Computed values

orthorhombic Mg3SSe2 (Immm); HSE06 hybrid DFT; calculated lowest direct bandgap: 2.901 eV
monoclinic InGaAl8As4P6 (Pm); TASK; calculated lowest direct bandgap: 2.306 eV